DFT results

- MgV4Sb2(PO4)6 (C2): r²SCAN+U average Mg Bader charge 1.78 e, average V Bader charge 1.85 e, average Sb Bader charge 2.07 e, average P Bader charge 3.88 e, average O Bader charge -1.53 e
- CSbZr2 (P63/mmc): DFT-r2SCAN average Zr Bader charge 1.65 e, average C Bader charge -2.21 e, average Sb Bader charge -1.09 e
- F11Sc2Zr (Ibam): DFT-r2SCAN average Sc Bader charge 2.29 e, average Zr Bader charge 2.95 e, average F Bader charge -0.68 e
- CoNi3Si4 (P21/m): DFT-r2SCAN average Co Bader charge -0.58 e, average Ni Bader charge -0.51 e, average Si Bader charge 0.53 e